gadolinium orthogallate in R-3c, rhombohedral was studied in r2SCAN meta-GGA, where its largest spin magnetic moment in an atom-centered sphere equals 6.86 μB.

SrO2 in C2/c was studied in HSE06+BSE, where its binding energy of the lowest zero-momentum exciton equals 2.136 eV and its index of refraction at 589 nm (excitons included) equals 1.823.

Within r2SCAN+rVV10, YSbAs2 in Pm is found to have an Y 4d partial density of states at the Fermi level per eV per Y atom of 0.084, a Sb 5s partial density of states at the Fermi level per eV per Sb atom of 0.011, a Sb 5p partial density of states at the Fermi level per eV per Sb atom of 0.016, an As 4s partial density of states at the Fermi level per eV per As atom of 0.001 and an As 4p partial density of states at the Fermi level per eV per As atom of 0.021.

LiFe2F6 in P42/mnm was studied in r2SCAN+U, where its largest spin magnetic moment in an atom-centered sphere equals 3.81 μB, its average spin splitting in the highest 1 eV of occupied states equals 0.009 eV, its avg. spin splitting (CBM to CBM + 1 eV) equals 0.008 eV and its stabilization energy of the best altermagnetic state over the best competing magnetic state equals 16 meV per magnetic atom.

Pa3As4 in I-43d was studied in r2SCAN meta-GGA, where its plasma frequency equals 1.30 eV, its rms band velocity at the Fermi level equals 1.05 ×10⁵ m/s, its ρ·λ equals 35.5 ×10⁻¹⁶ Ω m² and its current spin polarization equals 42 %.

Ni6AlGe in P4/mmm was studied in r2SCAN meta-GGA, where its shear modulus equals 104 GPa, its E-modulus equals 268 GPa, its Poisson ratio equals 0.29, its theoretical density equals 8.53 g cm⁻³, its bulk modulus B equals 209 GPa and its universal anisotropy index (5G_V/GR + KV/KR − 6) equals 0.48.

orthorhombic antimony selenide in Pnma, orthorhombic was studied in PBE0-1/3, where its calculated min. direct gap equals 2.442 eV and its median photon energy of the optical transitions equals 4.390 eV. Experimentally, it has a smallest direct gap of 1.17 eV (orthorhombic, 298 K).

The 119Sn Mössbauer spectrum of Mg2Ir3PdSn4 in P-4m2, tetragonal was studied in r2SCAN meta-GGA, where its average Mössbauer isomer shift (IS) referenced to CaSnO3 or SnO2 equals 1.54 mm/s.

Within r2SCAN+rVV10, ordered Hg0.5Cd0.5S(110) surface in Pna21, orthorhombic (terminated by HgS over CdS, from the bulk band edges) is found to have a surface IP of 5.92 eV.

Within PET-OMat-S (machine-learned potential), Zn5S3SeTe in R3m (+3% biaxial strain in the (10-10) plane, other dimensions held) is found to have a lowest optical phonon frequency at Γ (imaginary shown as negative) of 36.23 cm-1.

CuNiS2 in Cmc21, orthorhombic was studied in r2SCAN meta-GGA, where its mean Bader basin volume V_Bader of Cu equals 14.8 Å3, its mean Bader basin volume V_Bader of Ni equals 10.9 Å3 and its mean Bader basin volume V_Bader of S equals 19.9 Å3.

Within r2SCAN meta-GGA, SnW2O8 in P2/c, monoclinic is found to have a Sn 5s electron count per atom (filled states) of 0.6, a centroid of the occupied Sn 5s PDOS (E_VBM = 0) of -6.84 eV, a Sn 5p electron count per atom (filled states) of 0.8, a centroid of the occupied Sn 5p PDOS (E_VBM = 0) of -4.44 eV, a W 5d electron count per atom (filled states) of 3.1 and a centroid of the occupied W 5d PDOS (E_VBM = 0) of -3.87 eV.

Within r2SCAN+U, KLiPuO3 in P21/m is found to have a mean Bader basin volume V_Bader of K of 20.5 Å3, a mean Bader basin volume V_Bader of Li of 2.8 Å3, a mean Bader basin volume V_Bader of Pu of 17.2 Å3 and a mean Bader basin volume V_Bader of O of 17.6 Å3.

Within HSE06+D3, SrZnAsI in R-3m, rhombohedral (lattice fixed to that of CaZnAsI) is found to have a lowest optical phonon frequency at Γ (imaginary shown as negative) of 31.04 cm-1.

Fr2S2 in Immm, orthorhombic was studied in r2SCAN+rVV10, where its me* (DOS) equals 0.83 m_0, its effective density of states in the conduction band at 300 K equals 1.9e+19 per cm³, its E_CB2 − E_CB1 equals 1.18 eV, its effective mass of holes equals 1.2 m_0, its density-of-states mass md* for holes equals 1.3 m_0 and its hole effective density of states (Nv) at 300 K equals 3.5e+19 per cm³.

YInSeS in P-6m2, hexagonal was studied in r2SCAN+rVV10 shifted to the HSE06 gap, where its calculated E_onset − Eg equals 1.27 eV, its threshold energy for direct absorption of 10 per micrometer equals 2.86 eV, its α_dir(589 nm) equals 0.00 per μm and its ideal solar cell efficiency for a 0.5 μm thick absorber with direct absorption only equals 5.3 %.

Within r2SCAN meta-GGA, CaMnZnH6 in P63/mmc is found to have a magnitude of CQ(Mn) of 26.7 MHz, a position of the highest-frequency peak in the manganese NQR spectrum of 7.69 MHz, an electric field gradient Vzz at Zn of 7.60 ×10²¹ V/m², an electric field gradient asymmetry η at the zinc nucleus of 0.04, a magnitude of CQ(Zn) of 22.4 MHz and a position of the highest-frequency peak in the zinc NQR spectrum of 6.72 MHz.

Cr4GaAlC2 in P-6m2 was studied in r2SCAN meta-GGA, where its formation enthalpy equals -0.11 eV atom⁻¹.

Within r2SCAN meta-GGA, Mg2Sn3O8 in P63mc is found to have a constant-volume specific heat (Cv, 298 K) of 0.453 J/g·K.

Electrons in Sr3AgSbO6 in R-3c, rhombohedral was studied in r2SCAN + spin-orbit coupling, where its maximum S²σ/τ at 300 K equals 2.6 ×10¹⁰ W/(m K² s), its maximum S²σ/τ at 600 K equals 7.1 ×10¹⁰ W/(m K² s) and its maximum S²σ/τ at 900 K equals 13 ×10¹⁰ W/(m K² s).

Within HSE06 hybrid DFT, SrGa2S4 in Fddd is found to have a cell volume per atom of 23.8 Å^3/atom.

Within r2SCAN meta-GGA, a dilute Se solute in Co2Al9 in P21/c, monoclinic (remark: it replaces Al) is found to have an enthalpy of solution at saturation of 2.17 eV and a solute relaxation volume of 2.6 Å³ per solute atom.

Within HSE06 hybrid DFT, SmOsGe3 in I4mm, tetragonal (lattice fixed to that of LaOsGe3) is found to have a D(E) averaged from about 0.2 eV below to about 0.2 eV above EF of 0.379 states/eV per atom, a near-EF spin polarization of 12.36 % and a largest local magnetic moment (spin contribution) of 5.522 μB.

Holes in bridgmanite (MgSiO3) in Pnma was studied in r2SCAN + spin-orbit coupling, where its Seebeck coefficient at 600 K and a carrier concentration of 1e+18 cm⁻³ equals 817 μV K⁻¹, its Seebeck coefficient at 600 K and a carrier concentration of 1e+19 cm⁻³ equals 619 μV K⁻¹, its Seebeck coefficient at 600 K and a carrier concentration of 1e+20 cm⁻³ equals 422 μV K⁻¹ and its Seebeck coefficient at 600 K and a carrier concentration of 1e+21 cm⁻³ equals 234 μV K⁻¹.

ScHf5Ru4 in P4/mmm, tetragonal was studied in r2SCAN meta-GGA, where its DOS at the Fermi level equals 0.31 per eV per atom.

AgZnGaSe3 in Cm, monoclinic was studied in r2SCAN + spin-orbit coupling (remark: The undoped crystal's own electrons and holes change the coefficient by 10 μV/K or more up to 10¹⁸ per cm³ at 600 K and up to 10¹⁹ at 900 K, and the second set's often at heavier doping and lower temperature too. Those values, of which some even have their sign reversed, hang on the gap, and on giving electrons and holes the same relaxation time. r2SCAN usually makes a gap too narrow. HSE06 gives these bands a gap of 1.14 eV), where its intrinsic σ/τ along the most conductive axis at 600 K equals 0.029 ×10¹⁸ per Ω m s, its intrinsic σ/τ along the most conductive axis at 900 K equals 0.31 ×10¹⁸ per Ω m s, its undoped σ/τ along the second-best conducting axis at 600 K equals 0.018 ×10¹⁸ per Ω m s, its undoped σ/τ along the second-best conducting axis at 900 K equals 0.19 ×10¹⁸ per Ω m s, its undoped σ/τ along the least conducting axis at 600 K equals 0.016 ×10¹⁸ per Ω m s and its undoped σ/τ along the least conducting axis at 900 K equals 0.16 ×10¹⁸ per Ω m s.

Within HSE06 hybrid DFT, the (N_{O} + P_{Si}) complex in hafnium silicate in I41/amd, tetragonal is found to have a net spin moment at charge +2 of 0 μB, a net spin moment at charge +1 of 1 μB, a net spin moment at charge 0 of 0 μB and a net spin moment at charge -2 of 0 μB.

Within r2SCAN meta-GGA, NaLiGeTeO6 in R3, rhombohedral (remark: doubtful) is found to have a reciprocal of the direction-averaged inverse hole effective mass of 4.851 m_0.

Within DFT-LDA, Pb2Sn2ZnTe5 in P3m1, trigonal is found to have a calculated min. direct gap of 0.653 eV.

Within r2SCAN meta-GGA, Mg2NiSi in P63/mmc, hexagonal is found to have an average partial charge on magnesium by Bader partitioning of 1.52 e, an average partial charge on nickel by Bader partitioning of -1.99 e and an average partial charge on silicon by Bader partitioning of -1.05 e.

Within HSE06 hybrid DFT, Mn2O(PO4) in Pnma, orthorhombic is found to have a calculated band gap Eg of 2.54 eV.

Within r2SCAN+rVV10, C10H18P2Pb in C2/c, monoclinic is found to have a dNN(C–H) of 1.09 Å, a C–C nearest-neighbor distance of 1.51 Å, a dNN(C–P) of 1.80 Å and a dNN(Pb–C) of 2.55 Å.